DFT results

Calculations on tetragonal InO in I4/mmm with LDA yield a volume of the unit cell (8 atoms) of 141.0 Å³.
Calculations on Sc4Pd2AuIn in R-3m with r²SCAN yield a volume of the unit cell (hexagonal axes, Z = 3) of 465.1 Å³ and a volume per atom of 19.38 Å³.
With PBEsol, we obtain for hexagonal LaCu3Pt2 in P6/mmm a volume of the unit cell (6 atoms) of 98.58 Å³.
With rVV10+SOC, we obtain for Cd3Sc3P3SeS2 in Cm a volume of the unit cell of 638.7 Å³, a number of formula units Z of 2 and a volume per atom of 26.61 Å³.
Calculations on rhombohedral Sb2Se3 in R-3m with LDA yield a volume of the unit cell (hexagonal axes, Z = 3) of 383.7 Å³.
Calculations on cubic NaBaCdSb in P-43m with r²SCAN yield a volume of the unit cell of 534.9 Å³ and a number of formula units Z of 4.
Calculations on tetragonal Bi2OS2 in P4/nmm with r2SCAN+D3(BJ) yield a volume of the unit cell of 216.5 Å³ and a number of formula units Z of 2.
Calculations on orthorhombic HgZn3Se2Te2 in Pmm2 with r²SCAN yield a volume of the unit cell of 217.4 Å³, a number of atoms in the cell of 8 and a volume per atom of 27.18 Å³.
With r2SCAN+D4, we obtain for Kr in Fm-3m a volume of the unit cell (4 atoms) of 183.2 Å³ and a volume per atom of 45.80 Å³.
With r²SCAN, we obtain for triclinic Sn2Si2SSe7 in P1 a volume of the unit cell (12 atoms) of 348.8 Å³.
Calculations on monoclinic PtPd2Ag6 in C2/m with PET-OMat-S (machine-learned potential) yield a volume of the unit cell of 303.4 Å³ and a number of formula units Z of 2.
With r2SCAN+SOC, we obtain for Sn9Si in I-4 a volume of the unit cell of 670.2 Å³, a number of formula units Z of 2 and a volume per atom of 33.51 Å³.
With PBE, we obtain for tetragonal PbHfO3 in I4/mcm a volume of the unit cell (Z = 4) of 282.8 Å³.
With r²SCAN, we obtain for monoclinic Sc3Hg4C in P2_1/m a volume of the unit cell (Z = 2) of 324.6 Å³ and a volume per atom of 20.29 Å³.
With r²SCAN, we obtain for CsCl-type NiGa a volume of the unit cell of 23.89 Å³ and a number of atoms in the cell of 2.
With r²SCAN, we obtain for Cs2Sn3S6 in C2/m a volume of the unit cell of 658.5 Å³ and a number of atoms in the cell of 22.
Calculations on tetragonal ScPb2AsO6 in P4/mmm with PBEsol yield a volume of the unit cell (10 atoms) of 124.4 Å³.
With r²SCAN, we obtain for trigonal Hf2TaC2N in P-3m1 a volume of the unit cell of 70.32 Å³, a number of atoms in the cell of 6 and a volume per atom of 11.72 Å³.
Calculations on KLuMg2Pb2 in P4/nmm with r²SCAN yield a volume of the unit cell of 349.8 Å³ and a number of formula units Z of 2.
With LDA, we obtain for MnP-type ZrTe a volume of the unit cell of 188.0 Å³, a number of formula units Z of 4 and a volume per atom of 23.50 Å³.
With HSE06, we obtain for rhombohedral NaCa2InBr6 in R3 a volume of the unit cell (hexagonal axes, 30 atoms) of 1020 Å³.
Calculations on monoclinic Cs2KBiCl6 in P2_1/c with r2SCAN+rVV10 yield a volume of the unit cell (20 atoms) of 692.2 Å³.
With r²SCAN, we obtain for orthorhombic Tl4Pb2Bi in Immm a volume of the unit cell (Z = 2) of 433.4 Å³.
With PBEsol, we obtain for tetragonal Al2CS in I-42d a volume of the unit cell of 242.9 Å³ and a number of atoms in the cell of 16.
Calculations on rhombohedral ErOF with PBEsol yield a volume of the unit cell (hexagonal axes, Z = 6) of 229.9 Å³ and a volume per atom of 12.77 Å³.
With SevenNet-0 (machine-learned potential), we obtain for tetragonal RhAg4 in I4/m a volume of the unit cell of 172.4 Å³ and a number of atoms in the cell of 10.
Calculations on rhombohedral Pb5C2Ge2Sn in R3m with r²SCAN yield a volume of the unit cell (hexagonal axes) of 771.4 Å³ and a number of formula units Z of 3.
With PBE, we obtain for TiV4Mo in F-43m a volume of the unit cell (24 atoms) of 349.1 Å³.
With PBE, we obtain for orthorhombic ZrCo2Si4 in Cmcm a volume of the unit cell of 389.8 Å³ and a number of formula units Z of 4.
Calculations on MgHfN2 in R-3m with B3PW91 yield a volume of the unit cell (hexagonal axes, Z = 3) of 133.8 Å³.
With PBE, we obtain for Sr5Co14C10 in Fmmm a volume of the unit cell (Z = 4) of 1275 Å³.
With PBEsol, we obtain for tetragonal Ba2SnPbO6 in P4/mmm a volume of the unit cell of 149.6 Å³ and a number of formula units Z of 1.